Computed values

With r2SCAN, we obtain for Ca3O2Br2 [C2/m] a cell volume V (14 atoms) of 310.8 Å³.

With r2SCAN, we obtain for hexagonal HoGa2 (holmium digallide) [P6/mmm] a cell volume V (Z = 1) of 61.26 Å³ and a volume per atom of 20.42 Å³.

With r2SCAN+U, we obtain for orthorhombic Cr2ScYO8 [F222] a cell volume V (48 atoms) of 594.7 Å³.

Calculations on Mg3HfTi2Zr3Pd3 [Cmm2] with PBEsol (remark: doubtful: it relaxed to a cell whose proportions differ from the given one's by over 8%) yield a cell volume V (24 atoms) of 446.4 Å³.

With r2SCAN+rVV10, we obtain for RbK3Pa2Se6 [C2/m] a cell volume V of 768.2 Å³ and a number of formula units Z of 2.

Calculations on SnCdGe2N4 [Cm] with PBEsol yield a cell volume V of 215.4 Å³ and a number of atoms in the cell of 16.

Calculations on monoclinic Ni4Hf4Si5Ge3 [Cm] with PBEsol yield a cell volume V of 468.4 Å³ and a number of atoms in the cell of 32.

With HSE06, we obtain for orthorhombic Sn2Ti3O10 [Cmm2] a cell volume V of 659.4 Å³, a number of formula units Z of 4 and a volume per atom of 10.99 Å³.

With optB88-vdW, we obtain for ZrSnSe4 [P2/m] a cell volume V (Z = 1) of 162.5 Å³.

With LDA, we obtain for SnSi7 [Pmm2] a cell volume V of 167.7 Å³ and a number of atoms in the cell of 8.

Calculations on rock-salt zirconium nitride with r2SCAN yield a cell volume V (Z = 4) of 96.45 Å³.

Calculations on monoclinic CdCu2GeSeS3 [Cm] with r2SCAN yield a cell volume V of 328.6 Å³ and a number of atoms in the cell of 16.

With MACE-MPA-0+D3(BJ) (machine-learned potential), we obtain for Sr2OTe [P4/nmm] a cell volume V (Z = 2) of 212.8 Å³.

With r2SCAN, we obtain for orthorhombic VScO3 [Pnma] a cell volume V (20 atoms) of 203.6 Å³.

With PET-OMat-S (machine-learned potential), we obtain for tetragonal Ta2CuSb3 [P-4m2] a cell volume V of 120.4 Å³ and a number of atoms in the cell of 6.

Calculations on SrCa4O5 [I4/m] with HSE06 yield a cell volume V (20 atoms) of 289.6 Å³ and a volume per atom of 14.48 Å³.